According to r2SCAN and r2SCAN+rVV10, orthorhombic BeHgTe2 (Pmc21) (remark: signs depend on the cell's orientation) has an ionic Pockels coefficient r33 of -2.33 pm/V, an ionic Pockels coefficient r23 of 2.68 pm/V, an ionic Pockels coefficient r51 of 2.83 pm/V, an ionic Pockels coefficient r42 of 0.59 pm/V and an ionic Pockels coefficient r13 of 0.66 pm/V. According to r2SCAN, rhombohedral caesium chlorate (R3m) (remark: signs depend on the cell's orientation) has an ionic Pockels coefficient r51 of 1.44 pm/V, an ionic Pockels coefficient r13 of 1.31 pm/V, an ionic Pockels coefficient r22 of -0.98 pm/V and an ionic Pockels coefficient r33 of -0.12 pm/V. According to r2SCAN, chalcopyrite InGaP2 (I-42d) (remark: signs depend on the cell's orientation) has an ionic Pockels coefficient r63 of 0.51 pm/V and an ionic Pockels coefficient r41 of 0.60 pm/V. At the r2SCAN level, BiTa7O19 (P6322) (remark: signs depend on the cell's orientation) shows an ionic Pockels coefficient r41 of -1.12 pm/V.